First-principles data

At the r2SCAN level, chalcopyrite AlCuTe2 shows a rigidity modulus of 27 GPa and a Young's modulus of 70 GPa. According to r2SCAN+rVV10, LiC5H3O4N2·H2O (P1) has a rigidity modulus of 12.6 GPa, a Young's modulus of 32.9 GPa, a negative ratio of transverse to axial strain of 0.31, a volumetric mass density of 1.82 g/cm^3, an inverse volume compressibility of 19.9 GPa and an elastic anisotropy index Aᵁ of 14. At the r2SCAN level, PdHfTi2S6 (palladium hafnium titanium sulfide) (Cm) shows a rigidity modulus of 30 GPa and a Young's modulus of 76 GPa. At the r2SCAN level, Ru2ZrSn intermetallic (P4/mmm) shows a rigidity modulus of 100 GPa, a Young's modulus of 258 GPa, a negative ratio of transverse to axial strain of 0.29, a volumetric mass density of 10.3 g/cm^3, an inverse volume compressibility of 204 GPa and an elastic anisotropy index Aᵁ of 0.11. According to r2SCAN, Ti5Pt6Zn intermetallic (Immm) has a rigidity modulus of 87.0 GPa, a Young's modulus of 229 GPa, a negative ratio of transverse to axial strain of 0.32, a volumetric mass density of 13.5 g/cm^3, an inverse volume compressibility of 207 GPa and an elastic anisotropy index Aᵁ of 0.63. According to r2SCAN, Dy5Ga3 intermetallic (I4/mcm) has a rigidity modulus of 36.1 GPa, a Young's modulus of 90.6 GPa, a negative ratio of transverse to axial strain of 0.26, a volumetric mass density of 8.35 g/cm^3, an inverse volume compressibility of 61.2 GPa and an elastic anisotropy index Aᵁ of 0.59. At the r2SCAN level, NdRh3Si2 (neodymium rhodium silicide) (Imma) shows a rigidity modulus of 100 GPa, a Young's modulus of 254 GPa, a negative ratio of transverse to axial strain of 0.27, a volumetric mass density of 8.73 g/cm^3, an inverse volume compressibility of 182 GPa and an elastic anisotropy index Aᵁ of 0.15. According to r2SCAN, Sc4TiAu5 intermetallic (P4/mmm) has a rigidity modulus of 39.4 GPa, a Young's modulus of 107 GPa, a negative ratio of transverse to axial strain of 0.35, a volumetric mass density of 10.6 g/cm^3, an inverse volume compressibility of 120 GPa and an elastic anisotropy index Aᵁ of 0.94.